First-principles data

rhombohedral Pb4Sb3 (R-3m, #166) by Eliashberg theory (on r2SCAN's linear response, with PBEsol's spin-orbit correction) => Sommerfeld coefficient γ in r2SCAN, with any correction for spin-orbit coupling 10.00 mJ/(mol K²), superconducting temperature by anisotropic Eliashberg theory in r2SCAN, with any correction for spin-orbit coupling 1.3 K, electron-phonon coupling λ 0.63, superconducting temperature by isotropic Eliashberg theory 1.2 K, London penetration depth without defects in r2SCAN, with any correction for spin-orbit coupling 64 nm, coherence length without defects in r2SCAN, with any correction for spin-orbit coupling 498 nm
ZnSc2Se4 spinel by r2SCAN+rVV10 => density 4.76 g/cm³, cohesive energy 4.62 eV/atom